Computed values

RbK2Tl3I6 [#12] by r2SCAN+rVV10 => magnitude of the K quadrupole coupling constant 0.277 MHz, maximum potassium nuclear quadrupole resonance (NQR) frequency 0.139 MHz
VPd5 [#38] by r²SCAN => largest magnetic moment from the spin density integrated over an atomic sphere 1.47 μ_B